crystal	space group	functional	result
C8H8OS2	P21	r2SCAN+rVV10	electron density of states mass 6.1 m_e; effective density of conduction states at 300 K 3.8e+20 per cm³; distance to the next conduction band 0.10 eV; hole mass 2.4 m_e; hole density of states mass 5.0 m_e; effective density of valence states at 300 K 2.8e+20 per cm³
ordered Rb$_{0.5}$Na$_{1.5}$TlI$_{3}$	C2/m	r2SCAN+rVV10	electrons per atom (filled shells, Rb 4p) 6.0; band centre from the valence band top (filled shells, Rb 4p) -10.19 eV; electrons per atom (filled shells, Tl 6s) 2.0; band centre from the valence band top (filled shells, Tl 6s) -4.04 eV; electrons per atom (filled shells, Tl 6p) 0.9; electrons per atom (filled shells, I 5p) 5.6